Computed values

Compound; Symmetry; Functional; Magnetic moment on the iridium atom [μB]
rhombohedral Li2BiIrO6; R3, no. 146; r2SCAN; 0.86